{"compound": "LaAu2Al4Ge", "space_group": "P4/nmm", "method": "r2SCAN", "electric field gradient Vzz at La [×10²¹ V/m²]": 9.65, "η of the EFG at La": 0.00, "magnitude of CQ(La) [MHz]": 48.1, "frequency of the uppermost La NQR line [MHz]": 10.3, "electric field gradient Vzz at Al [×10²¹ V/m²]": 1.86, "η of the EFG at Al": 0.49}
{"compound": "BaLaAuS3", "space_group": "Pnma", "method": "r²SCAN+rVV10", "electric field gradient Vzz at Ba [×10²¹ V/m²]": 1.11, "magnitude of CQ(Ba) [MHz]": 6.34, "frequency of the uppermost Ba NQR line [MHz]": 3.18, "electric field gradient Vzz at La [×10²¹ V/m²]": 6.22, "η of the EFG at La": 0.47}
{"compound": "Y2RuZn4", "space_group": "P4/nmm", "method": "r2SCAN", "electric field gradient Vzz at Ru [×10²¹ V/m²]": 14.4, "η of the EFG at Ru": 0.00, "magnitude of CQ(Ru) [MHz]": 160, "frequency of the uppermost Ru NQR line [MHz]": 48.0, "electric field gradient Vzz at Zn [×10²¹ V/m²]": -4.89, "η of the EFG at Zn": 0.65}
{"compound": "Ta2Co", "space_group": "I4/mcm", "method": "r2SCAN", "electric field gradient Vzz at Ta [×10²¹ V/m²]": 11.8, "η of the EFG at Ta": 0.34, "magnitude of CQ(Ta) [MHz]": 908, "frequency of the uppermost Ta NQR line [MHz]": 192, "electric field gradient Vzz at Co [×10²¹ V/m²]": 0.84, "η of the EFG at Co": 0.00}
{"compound": "Li2BiIO6", "space_group": "R-3", "method": "r2SCAN", "electric field gradient Vzz at O [×10²¹ V/m²]": 15.0, "η of the EFG at O": 0.17, "magnitude of CQ(O) [MHz]": 9.28, "frequency of the uppermost O NQR line [MHz]": 2.77}
{"compound": "SrZrRh", "space_group": "P4/nmm", "method": "r2SCAN", "electric field gradient Vzz at Sr [×10²¹ V/m²]": -1.50, "η of the EFG at Sr": 0.00, "magnitude of CQ(Sr) [MHz]": 11.1, "frequency of the uppermost Sr NQR line [MHz]": 1.84, "electric field gradient Vzz at Zr [×10²¹ V/m²]": 6.55, "η of the EFG at Zr": 0.00}
{"compound": "BaNiPdO4", "space_group": "Imma", "method": "r²SCAN+U", "electric field gradient Vzz at Ba [×10²¹ V/m²]": -13.2, "η of the EFG at Ba": 0.78, "magnitude of CQ(Ba) [MHz]": 75.1, "frequency of the uppermost Ba NQR line [MHz]": 41.2, "electric field gradient Vzz at Ni [×10²¹ V/m²]": 7.19, "η of the EFG at Ni": 0.03}
{"compound": "YCu2", "space_group": "P6/mmm", "method": "r2SCAN", "electric field gradient Vzz at Y [×10²¹ V/m²]": -3.00, "η of the EFG at Y": 0.00, "electric field gradient Vzz at Cu [×10²¹ V/m²]": 5.84, "η of the EFG at Cu": 0.00, "magnitude of CQ(Cu) [MHz]": 31.1, "frequency of the uppermost Cu NQR line [MHz]": 15.5}